Simulation summary

MACE-MPA-0 (machine-learned potential) gives CoMnY₂O₆ [P6̄m2, #187] (remark: not the ground state) a unit cell volume (10 atoms) of 129.0 Å³. PET-MAD-S 1.6 (machine-learned potential) predicts that RbK₂SbCl₆ [Fm3̄m, #225] has a unit cell volume of 1468 Å³ and a number of formula units Z of 4. DFT-PBEsol gives GaAl₂InO₆ [R3, #146] a volume of the conventional unit cell (hexagonal axes) of 294.2 Å³ and a number of formula units Z of 3. PET-OMat-S (machine-learned potential) gives Co₄SiGe₃ [Cm, #8] a volume of the conventional unit cell of 207.3 Å³ and a number of atoms in the cell of 16. PBE+D3(BJ) gives zinc metasilicate [C2/m, #12] a unit cell volume (Z = 4) of 212.2 Å³. GFN1-xTB (tight binding) predicts that Ti₃HfO₈ [C222, #21] has a unit cell volume (24 atoms) of 257.7 Å³ and a volume per atom of 10.74 Å³. DFT-HSE06 predicts that BeHgSn2As4 [I-42m] has a unit cell volume of 398.9 Å³, a number of formula units Z of 2 and a volume per atom of 24.93 Å³. rev-vdW-DF2 predicts that fluorite-type praseodymium dihydride has a volume of the conventional unit cell of 169.3 Å³ and a number of formula units Z of 4. r2SCAN+rVV10 predicts that OsSb₂Te [C2, #5] has a unit cell volume (32 atoms) of 810.9 Å³. r2SCAN+D3 gives T′-neodymium copper oxide [I4/mmm, #139] a conventional cell volume of 189.4 Å³, a number of formula units Z of 2 and a volume per atom of 13.53 Å³. DFT-r2SCAN gives Sn₂Mg₂GeO₈ [C2, #5] a unit cell volume of 304.8 Å³, a number of formula units Z of 2 and a volume per atom of 11.72 Å³. mBEEF gives Ti₂ScSrBa₂O₉ [P3̄m1, #164] a cell volume V (Z = 1) of 198.6 Å³. DFT-PBEsol gives CoNi₂Mn₂ [Cm, #8] a conventional cell volume of 104.0 Å³ and a number of formula units Z of 2. DFT-r2SCAN predicts that Sn₂Pb₂Au₃Mn [P3̄m1, #164] has a volume of the unit cell (Z = 1) of 188.7 Å³. DFT-PBEsol gives PbZnTe2 [P-4m2] a volume of the conventional unit cell of 143.3 Å³, a number of atoms in the cell of 4 and a volume per atom of 35.82 Å³. DFT-PBEsol gives SiC [P42/mnm] a volume of the conventional unit cell of 86.88 Å³ and a number of formula units Z of 4. PET-OMAD-S (machine-learned potential) predicts that GeSn₅N₈ [Pm, #6] has a volume of the conventional unit cell (14 atoms) of 217.7 Å³. DFT-r2SCAN predicts that TaHfSc₅N₈ [Immm, #71] has a volume of the conventional unit cell (30 atoms) of 360.0 Å³ and a volume per atom of 12.00 Å³. DFT-r2SCAN gives PbZnCu₂S₂Se₂ [Fmm2, #42] a conventional cell volume (32 atoms) of 711.7 Å³ and a volume per atom of 22.24 Å³. optB88-vdW gives YAu2Ga2 [I4/mmm] a unit cell volume (Z = 2) of 204.8 Å³ and a volume per atom of 20.48 Å³. DFT-r2SCAN gives CaIrPtSi2 [P4/nmm] a unit cell volume (10 atoms) of 169.8 Å³ and a volume per atom of 16.98 Å³. DFT-PBEsol predicts that Zr₂HfGeO₈ [Cmm2, #35] has a unit cell volume (24 atoms) of 283.6 Å³. r2SCAN+rVV10 gives Zn2SeS [P-4m2] a conventional cell volume (4 atoms) of 83.36 Å³. r2SCAN+rVV10 predicts that vacancy-ordered double perovskite rubidium hexabromoplatinate(IV) has a unit cell volume (Z = 4) of 1108 Å³ and a volume per atom of 30.78 Å³. PET-MAD-S 1.6 (machine-learned potential) gives AuPt₃La [Imm2, #44] a unit cell volume (Z = 2) of 197.3 Å³ and a volume per atom of 19.73 Å³. DFT-r2SCAN gives CoMnScSi₂ [I4̄m2, #119] a volume of the conventional unit cell (10 atoms) of 142.6 Å³ and a volume per atom of 14.26 Å³. r2SCAN+rVV10 predicts that Cu₃LaGe [Cmcm, #63] has a unit-cell volume of 348.8 Å³ and a number of formula units Z of 4. DFT-r2SCAN predicts that Pt₂PdSb₂ [R3̄m, #166] has a unit cell volume (hexagonal axes, 15 atoms) of 299.2 Å³. r2SCAN+U predicts that Mn2CrNbO6 [R3] has a unit cell volume (hexagonal axes) of 336.3 Å³ and a number of formula units Z of 3. optB86b-vdW predicts that IrPt₉Mg₂ [P4/mmm, #123] has a conventional cell volume of 182.8 Å³ and a number of formula units Z of 1. DFT-r2SCAN gives VMnKF₆ [P312, #149] a volume of the unit cell of 143.3 Å³ and a number of atoms in the cell of 9. DFT-HSE06 gives AgCNS [Cm] a conventional cell volume of 189.1 Å³ and a number of formula units Z of 2.